DFT results

According to rev-vdW-DF2, TaNb₂WSe₈ in P6̄m2 has a volume of the unit cell (12 atoms) of 261.0 Å³.

At the r²SCAN+D3(BJ) level, Sn3S4Se2 in Cm shows a volume of the unit cell (Z = 2) of 434.3 Å³.

At the r²SCAN+rVV10 level, TlCo₂AlO₆ in C2/m shows a volume of the unit cell (20 atoms) of 220.0 Å³.

According to PBE+D3, PbZnTe₂ in P3m1 has a volume of the unit cell (Z = 1) of 146.7 Å³ and a volume per atom of 36.68 Å³.

According to optB88-vdW, Tl3GeTe3 in R-3 has a volume of the unit cell (hexagonal axes, Z = 6) of 1626 Å³.

According to r2SCAN meta-GGA, Nb₂Zn₅Al in P4/mmm has a volume of the unit cell (8 atoms) of 119.5 Å³.

At the r2SCAN meta-GGA level, Na2BeF4 in Fddd shows a volume of the unit cell (Z = 8) of 659.7 Å³.

According to r2SCAN meta-GGA, SrCa2WN4 in Pbca has a volume of the unit cell of 1067 Å³ and a number of atoms in the cell of 64.

At the r2SCAN meta-GGA level, WAg₂Ni in Pmmm shows a volume of the unit cell (4 atoms) of 60.18 Å³.

At the r2SCAN meta-GGA level, Zr₃Co₂RuSb₃ in P3m1 shows a volume of the unit cell (Z = 1) of 174.8 Å³.

At the DFT (PBE) level, Zr₅C₂N₃ in R3̄m shows a volume of the unit cell (hexagonal axes, 30 atoms) of 375.9 Å³.

According to MACE-MPA-0 (machine-learned potential), Lu₄Si₃GeO₁₄ in R3̄m has a volume of the unit cell (hexagonal axes) of 671.7 Å³ and a number of formula units Z of 3.